First-principles data

r2SCAN+rVV10 run on BaLaAgTe3(010) slab (Cmcm), Ba termination above 2 Te finished: ESS − EV (filled surface states) = 0.12 eV, direction-averaged surface stress (tensile positive) = -0.5 N/m
r²SCAN run on Sc6NiGe2 (P-62m) finished: zz component of the Ni electric-field-gradient tensor in its principal axis system = 5.99 ×10²¹ V/m², Ni quadrupolar asymmetry parameter ηQ = 0.00, magnitude of the Ni quadrupole coupling constant = 23.4 MHz, highest NQR transition frequency for Ni = 11.7 MHz, zz component of the Ge electric-field-gradient tensor in its principal axis system = 4.03 ×10²¹ V/m², Ge quadrupolar asymmetry parameter ηQ = 0.00
r2SCAN+rVV10+SOC run on Li2ThBr6 (P-31m), freestanding sheet, 2 layers finished: energy of cleavage = 0.19 J m-2
r2SCAN+rVV10 run on SrCaIrAl (R3m) finished: spectral reflectance R(λ) at 450 nm = 51 %, spectral reflectance R(λ) at 550 nm = 42 %, spectral reflectance R(λ) at 633 nm = 40 %, spectral reflectance R(λ) at 650 nm = 39 %
HSE run on MgPt(BO3)2 (R-3) finished: computed band gap = 4.12 eV
r²SCAN run on MgZn2SeO6 (C2/c) finished: valence-band separation Ev1 − Ev2 = 0.00 eV
r²SCAN run on RhIr8 (I4/mmm) finished: DOS at the Fermi level (SOC included) = 0.88 per eV per atom, atomisation energy per atom including spin-orbit effects = 6.28 eV per atom
r2SCAN+rVV10 run on Cs8I3Br5 (R-3m) finished: Cs 5p orbital occupancy per atom = 6.0, band center ε_5p − E_VBM of occupied Cs states = -6.69 eV, I 5p orbital occupancy per atom = 5.8, band center ε_5p − E_VBM of occupied I states = -0.21 eV, Br 4p orbital occupancy per atom = 5.8, band center ε_4p − E_VBM of occupied Br states = -0.69 eV
r2SCAN+rVV10 run on TlCu2Te2 (I4/mmm) finished: shear modulus G = 16 GPa, Young's modulus = 43 GPa
r2SCAN + spin-orbit coupling run on Sb2Se3 (Fdd2) (remark: The undoped crystal's own electrons and holes change the coefficient by 10 μV/K or more up to 10¹⁸ per cm³ at 300 K, up to 10¹⁹ at 600 K and up to 10²⁰ at 900 K, and the second set's often at heavier doping and lower temperature too. Those values, of which some even have their sign reversed, hang on the gap, and on giving electrons and holes the same relaxation time. r2SCAN usually makes a gap too narrow. HSE06 gives these bands a gap of 0.39 eV) finished: S_undoped(300 K) = -24 μV/K, S_undoped(600 K) = -17 μV/K, S_undoped(900 K) = -31 μV/K
mBEEF run on Ca4O3 (R-3m), at 4 GPa finished: average volume per atom = 16.6 Å³ per atom
HSE06+D3(BJ) run on 2H-MoSe2, gallium on the molybdenum site, 1 in 8 finished: computed maximum gap around the Fermi energy = 0.518 eV, computed highest occupied to lowest unoccupied eigenvalue gap = 0.021 eV, maximum site-projected spin moment = 0.202 μ_B; vs experiment: undoped MoSe2 (P63/mmc): band gap 1.1 eV (indirect)
r²SCAN run on WAl (P4/nmm) finished: magnetization M = 0.00 μB/atom
r²SCAN run on Zr8Ru2N5 (P-3m1) finished: calculated density = 7.63 g/cm3, E_compound − E_competing phases = 182 meV per atom, cohesive energy (E_coh) = 6.80 eV per atom, N(EF) = 0.50 per eV per atom
r²SCAN run on In5GaP4Sb2 (C222), -0.5% uniaxial strain along [010] finished: lowest q = 0 optical phonon frequency ν_opt (minus sign if imaginary) = 46.65 cm^-1
r²SCAN run on Pd2Pt7GaSb2 (Cmmm) finished: zz component of the Pd electric-field-gradient tensor in its principal axis system = -8.27 ×10²¹ V/m², Pd quadrupolar asymmetry parameter ηQ = 0.51, magnitude of the Pd quadrupole coupling constant = 132 MHz, highest NQR transition frequency for Pd = 37.8 MHz, zz component of the Ga electric-field-gradient tensor in its principal axis system = 1.32 ×10²¹ V/m², Ga quadrupolar asymmetry parameter ηQ = 0.17
LDA run on TiTaAlN (P-6m2) finished: electronic density of states near the Fermi level (within about 0.2 eV) = 0.414 states/eV per atom
r²SCAN run on Rb2NiNp3O12 (R-3m) finished: density-of-states mass of conduction electrons = 22 mₑ, conduction band effective density of states Nc at 300 K = 2.5e+21 cm⁻³, gap to the next-higher conduction band in the same spin channel = 0.00 eV, E_CBM(opposite spin) − E_CBM = 0.03 eV, valence band DOS mass = 22 mₑ, 300 K effective density of valence-band states NV = 2.6e+21 cm⁻³
r²SCAN run on InGa2AlO6 (C2/c), at 300 K finished: intragranular κ_lat along the a axis (grain size 100 nm) = 4.8 W/m·K, intragrain lattice thermal conductivity along b for a grain size of 100 nm = 6.3 W/m·K, lattice thermal conductivity along the c axis within a single 100 nm grain = 8.1 W/m·K
r2SCAN+rVV10 run on Bi2S3(100) (Pnma)/Si3N4(10-10) (P31c) junction finished: work of separation (WoS) = 1.14 J m-2, shortest interfacial contact distance = 2.13 angstrom, dipole-induced potential shift at the interface = -0.491 eV
r²SCAN run on Ag2GaBi (R-3m) finished: zz component of the Bi electric-field-gradient tensor in its principal axis system = 36.9 ×10²¹ V/m², Bi quadrupolar asymmetry parameter ηQ = 0.00, magnitude of the Bi quadrupole coupling constant = 376 MHz, highest NQR transition frequency for Bi = 62.7 MHz
MACE-MPA-0 (machine-learned potential) run on LiAgHgSiSe3Te (P1) finished: lowest q = 0 optical phonon frequency ν_opt (minus sign if imaginary) = 24.47 cm^-1
r²SCAN run on Hf2MnCo2Al5 (P4/mbm) finished: Co–Al nearest-neighbor distance = 2.44 angstrom, Hf–Co nearest-neighbor distance = 2.57 angstrom, Mn–Al nearest-neighbor distance = 2.76 angstrom
r²SCAN run on V5TcSi2 (P-4m2) finished: resistivity–mean free path product along the worst axis = 37.3 ×10⁻¹⁶ Ω m²